{"formula": "Ba5Cd2Sb4O2", "sg": "C2/m", "case": "electrons", "xc": "r2SCAN with spin–orbit coupling", "remark": "The undoped crystal's own electrons and holes change the coefficient by 10 μV/K or more up to 10¹⁸ per cm³ at 300 K, up to 10¹⁹ at 600 K and up to 10²⁰ at 900 K, and the second set's often at heavier doping and lower temperature too. Those values hang on the gap, and on giving electrons and holes the same relaxation time. r2SCAN usually makes a gap too narrow. HSE06 gives these bands a gap of 0.37 eV", "900 K Seebeck coefficient when doped to 1e+18 carriers per cubic centimeter [μV/K]": -92, "900 K Seebeck coefficient when doped to 1e+19 carriers per cubic centimeter [μV/K]": -112, "900 K Seebeck coefficient when doped to 1e+20 carriers per cubic centimeter [μV/K]": -152}
{"formula": "RbCaH3", "sg": "Pm-3m", "case": "holes", "xc": "r2SCAN with spin–orbit coupling", "900 K Seebeck coefficient when doped to 1e+18 carriers per cubic centimeter [μV/K]": 887, "900 K Seebeck coefficient when doped to 1e+19 carriers per cubic centimeter [μV/K]": 689, "900 K Seebeck coefficient when doped to 1e+20 carriers per cubic centimeter [μV/K]": 490, "900 K Seebeck coefficient when doped to 1e+21 carriers per cubic centimeter [μV/K]": 293}
{"formula": "orthorhombic C4H6ClLiN2", "sg": "No. 29", "case": "holes", "xc": "r2SCAN with spin–orbit coupling", "900 K Seebeck coefficient when doped to 1e+18 carriers per cubic centimeter [μV/K]": 753, "900 K Seebeck coefficient when doped to 1e+19 carriers per cubic centimeter [μV/K]": 554, "900 K Seebeck coefficient when doped to 1e+20 carriers per cubic centimeter [μV/K]": 355, "900 K Seebeck coefficient when doped to 1e+21 carriers per cubic centimeter [μV/K]": 145}
{"formula": "alpha-AgGaO2", "sg": "No. 166", "case": "electron carriers", "xc": "r2SCAN with spin–orbit coupling", "remark": "The undoped crystal's own electrons and holes change the coefficient by 10 μV/K or more up to 10¹⁸ per cm³ at 900 K, and the second set's often at heavier doping and lower temperature too. Those values hang on the gap, and on giving electrons and holes the same relaxation time. r2SCAN usually makes a gap too narrow. HSE06 gives these bands a gap of 2.01 eV", "900 K Seebeck coefficient when doped to 1e+18 carriers per cubic centimeter [μV/K]": -491, "900 K Seebeck coefficient when doped to 1e+19 carriers per cubic centimeter [μV/K]": -318, "900 K Seebeck coefficient when doped to 1e+20 carriers per cubic centimeter [μV/K]": -142}
{"formula": "orthorhombic Zr3O3N2", "sg": "No. 63", "case": "electron carriers", "xc": "r2SCAN with spin–orbit coupling", "900 K Seebeck coefficient when doped to 1e+18 carriers per cubic centimeter [μV/K]": -718, "900 K Seebeck coefficient when doped to 1e+19 carriers per cubic centimeter [μV/K]": -520, "900 K Seebeck coefficient when doped to 1e+20 carriers per cubic centimeter [μV/K]": -324, "900 K Seebeck coefficient when doped to 1e+21 carriers per cubic centimeter [μV/K]": -141}
{"formula": "tetragonal Ag2Bi2O2SeS", "sg": "No. 99", "case": "electron carriers", "xc": "HSE06 with spin–orbit coupling", "900 K Seebeck coefficient when doped to 1e+18 carriers per cubic centimeter [μV/K]": -462, "900 K Seebeck coefficient when doped to 1e+19 carriers per cubic centimeter [μV/K]": -299, "900 K Seebeck coefficient when doped to 1e+20 carriers per cubic centimeter [μV/K]": -142}
{"formula": "triclinic AgScCr2O8·2H2O", "sg": "No. 2", "case": "electron carriers", "xc": "HSE06 with spin–orbit coupling", "900 K Seebeck coefficient when doped to 1e+18 carriers per cubic centimeter [μV/K]": -822, "900 K Seebeck coefficient when doped to 1e+19 carriers per cubic centimeter [μV/K]": -624, "900 K Seebeck coefficient when doped to 1e+20 carriers per cubic centimeter [μV/K]": -425, "900 K Seebeck coefficient when doped to 1e+21 carriers per cubic centimeter [μV/K]": -228}
{"formula": "rhombohedral CdIn4As4Se", "sg": "No. 160", "case": "holes", "xc": "HSE06 with spin–orbit coupling", "900 K Seebeck coefficient when doped to 1e+18 carriers per cubic centimeter [μV/K]": -129, "900 K Seebeck coefficient when doped to 1e+19 carriers per cubic centimeter [μV/K]": 294, "900 K Seebeck coefficient when doped to 1e+20 carriers per cubic centimeter [μV/K]": 197, "900 K Seebeck coefficient when doped to 1e+21 carriers per cubic centimeter [μV/K]": 93}
{"formula": "orthorhombic ScSbTe3", "sg": "No. 62", "case": "holes", "xc": "HSE06 with spin–orbit coupling", "900 K Seebeck coefficient when doped to 1e+18 carriers per cubic centimeter [μV/K]": 420, "900 K Seebeck coefficient when doped to 1e+19 carriers per cubic centimeter [μV/K]": 452, "900 K Seebeck coefficient when doped to 1e+20 carriers per cubic centimeter [μV/K]": 261, "900 K Seebeck coefficient when doped to 1e+21 carriers per cubic centimeter [μV/K]": 88}
{"formula": "LiNbO3-type ZnTiO3", "sg": "No. 161", "case": "holes", "xc": "r2SCAN with spin–orbit coupling", "900 K Seebeck coefficient when doped to 1e+18 carriers per cubic centimeter [μV/K]": 863, "900 K Seebeck coefficient when doped to 1e+19 carriers per cubic centimeter [μV/K]": 665, "900 K Seebeck coefficient when doped to 1e+20 carriers per cubic centimeter [μV/K]": 467, "900 K Seebeck coefficient when doped to 1e+21 carriers per cubic centimeter [μV/K]": 274}
{"formula": "double perovskite Cs2KScCl6", "case": "electron carriers", "xc": "HSE06 with spin–orbit coupling", "900 K Seebeck coefficient when doped to 1e+18 carriers per cubic centimeter [μV/K]": -813, "900 K Seebeck coefficient when doped to 1e+19 carriers per cubic centimeter [μV/K]": -614, "900 K Seebeck coefficient when doped to 1e+20 carriers per cubic centimeter [μV/K]": -416, "900 K Seebeck coefficient when doped to 1e+21 carriers per cubic centimeter [μV/K]": -215}
{"formula": "trigonal YCu3S3", "sg": "No. 162", "case": "electron carriers", "xc": "HSE06 with spin–orbit coupling", "900 K Seebeck coefficient when doped to 1e+18 carriers per cubic centimeter [μV/K]": -760, "900 K Seebeck coefficient when doped to 1e+19 carriers per cubic centimeter [μV/K]": -562, "900 K Seebeck coefficient when doped to 1e+20 carriers per cubic centimeter [μV/K]": -365, "900 K Seebeck coefficient when doped to 1e+21 carriers per cubic centimeter [μV/K]": -179}
{"formula": "tetragonal DyCuOSe", "sg": "No. 129", "case": "holes", "xc": "HSE06", "900 K Seebeck coefficient when doped to 1e+18 carriers per cubic centimeter [μV/K]": 727, "900 K Seebeck coefficient when doped to 1e+19 carriers per cubic centimeter [μV/K]": 528, "900 K Seebeck coefficient when doped to 1e+20 carriers per cubic centimeter [μV/K]": 332, "900 K Seebeck coefficient when doped to 1e+21 carriers per cubic centimeter [μV/K]": 146}
{"formula": "trigonal Ba3Ag2Zn2P4", "sg": "No. 164", "case": "electron carriers", "xc": "r2SCAN with spin–orbit coupling", "remark": "The undoped crystal's own electrons and holes change the coefficient by 10 μV/K or more up to 10²⁰ per cm³ at 300 K, up to 10²⁰ at 600 K and up to 10²⁰ at 900 K, and the second set's often at heavier doping and lower temperature too. Those values, of which some even have their sign reversed, hang on the overlap, and on giving electrons and holes the same relaxation time. r2SCAN can close a real gap", "900 K Seebeck coefficient when doped to 1e+21 carriers per cubic centimeter [μV/K]": -94}
{"formula": "Sr2MgBiP", "sg": "Cmc21", "case": "electrons", "xc": "HSE06 with spin–orbit coupling", "900 K Seebeck coefficient when doped to 1e+18 carriers per cubic centimeter [μV/K]": -531, "900 K Seebeck coefficient when doped to 1e+19 carriers per cubic centimeter [μV/K]": -344, "900 K Seebeck coefficient when doped to 1e+20 carriers per cubic centimeter [μV/K]": -169, "900 K Seebeck coefficient when doped to 1e+21 carriers per cubic centimeter [μV/K]": -74}
{"formula": "triclinic CeHf7O16", "sg": "No. 1", "case": "electron carriers", "xc": "HSE06 with spin–orbit coupling", "remark": "The electrons are so heavy that they may hop rather than move in bands, which the calculation assumes", "900 K Seebeck coefficient when doped to 1e+18 carriers per cubic centimeter [μV/K]": -870, "900 K Seebeck coefficient when doped to 1e+19 carriers per cubic centimeter [μV/K]": -671, "900 K Seebeck coefficient when doped to 1e+20 carriers per cubic centimeter [μV/K]": -473, "900 K Seebeck coefficient when doped to 1e+21 carriers per cubic centimeter [μV/K]": -273}
{"formula": "ilmenite-type AgBiO3", "case": "electron carriers", "xc": "HSE06 with spin–orbit coupling", "900 K Seebeck coefficient when doped to 1e+18 carriers per cubic centimeter [μV/K]": -65, "900 K Seebeck coefficient when doped to 1e+19 carriers per cubic centimeter [μV/K]": -65, "900 K Seebeck coefficient when doped to 1e+20 carriers per cubic centimeter [μV/K]": -67}
{"formula": "monoclinic CsSbS2", "sg": "No. 14", "case": "electron carriers", "xc": "r2SCAN with spin–orbit coupling", "900 K Seebeck coefficient when doped to 1e+18 carriers per cubic centimeter [μV/K]": -646, "900 K Seebeck coefficient when doped to 1e+19 carriers per cubic centimeter [μV/K]": -448, "900 K Seebeck coefficient when doped to 1e+20 carriers per cubic centimeter [μV/K]": -250, "900 K Seebeck coefficient when doped to 1e+21 carriers per cubic centimeter [μV/K]": -64}
{"formula": "tetragonal Ba2Sc2O5", "sg": "No. 123", "case": "electron carriers", "xc": "r2SCAN with spin–orbit coupling", "900 K Seebeck coefficient when doped to 1e+18 carriers per cubic centimeter [μV/K]": -599, "900 K Seebeck coefficient when doped to 1e+19 carriers per cubic centimeter [μV/K]": -402, "900 K Seebeck coefficient when doped to 1e+20 carriers per cubic centimeter [μV/K]": -212, "900 K Seebeck coefficient when doped to 1e+21 carriers per cubic centimeter [μV/K]": -67}
{"formula": "orthorhombic Hg2ZnS3", "sg": "No. 36", "case": "electron carriers", "xc": "HSE06 with spin–orbit coupling", "900 K Seebeck coefficient when doped to 1e+18 carriers per cubic centimeter [μV/K]": -374, "900 K Seebeck coefficient when doped to 1e+19 carriers per cubic centimeter [μV/K]": -189, "900 K Seebeck coefficient when doped to 1e+20 carriers per cubic centimeter [μV/K]": -66}
{"formula": "HfGeO4", "sg": "I41/a", "case": "holes", "xc": "r2SCAN with spin–orbit coupling", "900 K Seebeck coefficient when doped to 1e+18 carriers per cubic centimeter [μV/K]": 878, "900 K Seebeck coefficient when doped to 1e+19 carriers per cubic centimeter [μV/K]": 680, "900 K Seebeck coefficient when doped to 1e+20 carriers per cubic centimeter [μV/K]": 482, "900 K Seebeck coefficient when doped to 1e+21 carriers per cubic centimeter [μV/K]": 284}
{"formula": "γ-zirconium phosphate (Zr(H2PO4)(PO4)·2H2O)", "case": "holes", "xc": "r2SCAN with spin–orbit coupling", "remark": "The holes are so heavy that they may hop rather than move in bands, which the calculation assumes", "900 K Seebeck coefficient when doped to 1e+18 carriers per cubic centimeter [μV/K]": 828, "900 K Seebeck coefficient when doped to 1e+19 carriers per cubic centimeter [μV/K]": 630, "900 K Seebeck coefficient when doped to 1e+20 carriers per cubic centimeter [μV/K]": 431, "900 K Seebeck coefficient when doped to 1e+21 carriers per cubic centimeter [μV/K]": 232}
{"formula": "weberite-type Ag2MgGaF7", "case": "electron carriers", "xc": "r2SCAN with spin–orbit coupling", "900 K Seebeck coefficient when doped to 1e+18 carriers per cubic centimeter [μV/K]": -557, "900 K Seebeck coefficient when doped to 1e+19 carriers per cubic centimeter [μV/K]": -360, "900 K Seebeck coefficient when doped to 1e+20 carriers per cubic centimeter [μV/K]": -175}
{"formula": "monoclinic TiGe2O6", "sg": "No. 15", "case": "holes", "xc": "r2SCAN with spin–orbit coupling", "900 K Seebeck coefficient when doped to 1e+18 carriers per cubic centimeter [μV/K]": 814, "900 K Seebeck coefficient when doped to 1e+19 carriers per cubic centimeter [μV/K]": 616, "900 K Seebeck coefficient when doped to 1e+20 carriers per cubic centimeter [μV/K]": 418, "900 K Seebeck coefficient when doped to 1e+21 carriers per cubic centimeter [μV/K]": 222}
{"formula": "tetragonal Al2BiAs", "sg": "No. 122", "case": "electron carriers", "xc": "r2SCAN with spin–orbit coupling", "remark": "The undoped crystal's own electrons and holes change the coefficient by 10 μV/K or more up to 10¹⁸ per cm³ at 900 K, and the second set's often at heavier doping and lower temperature too. Those values hang on the gap, and on giving electrons and holes the same relaxation time. r2SCAN usually makes a gap too narrow. HSE06 gives these bands a gap of 1.08 eV", "900 K Seebeck coefficient when doped to 1e+18 carriers per cubic centimeter [μV/K]": -597, "900 K Seebeck coefficient when doped to 1e+19 carriers per cubic centimeter [μV/K]": -423, "900 K Seebeck coefficient when doped to 1e+20 carriers per cubic centimeter [μV/K]": -240, "900 K Seebeck coefficient when doped to 1e+21 carriers per cubic centimeter [μV/K]": -112}
{"formula": "trigonal BaAlSiH", "sg": "No. 156", "case": "holes", "xc": "HSE06 with spin–orbit coupling", "900 K Seebeck coefficient when doped to 1e+18 carriers per cubic centimeter [μV/K]": 667, "900 K Seebeck coefficient when doped to 1e+19 carriers per cubic centimeter [μV/K]": 516, "900 K Seebeck coefficient when doped to 1e+20 carriers per cubic centimeter [μV/K]": 325, "900 K Seebeck coefficient when doped to 1e+21 carriers per cubic centimeter [μV/K]": 170}
{"formula": "monoclinic Ba2Cu2ThS5", "sg": "No. 12", "case": "electron carriers", "xc": "r2SCAN with spin–orbit coupling", "remark": "The undoped crystal's own electrons and holes change the coefficient by 10 μV/K or more up to 10¹⁸ per cm³ at 900 K, and the second set's often at heavier doping and lower temperature too. Those values hang on the gap, and on giving electrons and holes the same relaxation time. r2SCAN usually makes a gap too narrow", "900 K Seebeck coefficient when doped to 1e+18 carriers per cubic centimeter [μV/K]": -567, "900 K Seebeck coefficient when doped to 1e+19 carriers per cubic centimeter [μV/K]": -389, "900 K Seebeck coefficient when doped to 1e+20 carriers per cubic centimeter [μV/K]": -201}
{"formula": "tetragonal AgMg2InSe4", "sg": "No. 121", "case": "holes", "xc": "r2SCAN with spin–orbit coupling", "900 K Seebeck coefficient when doped to 1e+18 carriers per cubic centimeter [μV/K]": 778, "900 K Seebeck coefficient when doped to 1e+19 carriers per cubic centimeter [μV/K]": 580, "900 K Seebeck coefficient when doped to 1e+20 carriers per cubic centimeter [μV/K]": 383, "900 K Seebeck coefficient when doped to 1e+21 carriers per cubic centimeter [μV/K]": 196}
{"formula": "ZnSiO3 ilmenite", "case": "holes", "xc": "HSE06 with spin–orbit coupling", "900 K Seebeck coefficient when doped to 1e+18 carriers per cubic centimeter [μV/K]": 899, "900 K Seebeck coefficient when doped to 1e+19 carriers per cubic centimeter [μV/K]": 701, "900 K Seebeck coefficient when doped to 1e+20 carriers per cubic centimeter [μV/K]": 503, "900 K Seebeck coefficient when doped to 1e+21 carriers per cubic centimeter [μV/K]": 306}
{"formula": "monoclinic InBr3", "sg": "No. 12", "case": "electron carriers", "xc": "r2SCAN with spin–orbit coupling", "900 K Seebeck coefficient when doped to 1e+18 carriers per cubic centimeter [μV/K]": -695, "900 K Seebeck coefficient when doped to 1e+19 carriers per cubic centimeter [μV/K]": -497, "900 K Seebeck coefficient when doped to 1e+20 carriers per cubic centimeter [μV/K]": -304, "900 K Seebeck coefficient when doped to 1e+21 carriers per cubic centimeter [μV/K]": -128}
{"formula": "YMgGa", "sg": "P-62m", "case": "electrons", "xc": "HSE06 with spin–orbit coupling", "900 K Seebeck coefficient when doped to 1e+18 carriers per cubic centimeter [μV/K]": -28, "900 K Seebeck coefficient when doped to 1e+19 carriers per cubic centimeter [μV/K]": -28, "900 K Seebeck coefficient when doped to 1e+20 carriers per cubic centimeter [μV/K]": -32, "900 K Seebeck coefficient when doped to 1e+21 carriers per cubic centimeter [μV/K]": -52}
{"formula": "triclinic CsSb2S4", "sg": "No. 2", "case": "electron carriers", "xc": "HSE06 with spin–orbit coupling", "900 K Seebeck coefficient when doped to 1e+18 carriers per cubic centimeter [μV/K]": -615, "900 K Seebeck coefficient when doped to 1e+19 carriers per cubic centimeter [μV/K]": -417, "900 K Seebeck coefficient when doped to 1e+20 carriers per cubic centimeter [μV/K]": -224, "900 K Seebeck coefficient when doped to 1e+21 carriers per cubic centimeter [μV/K]": -68}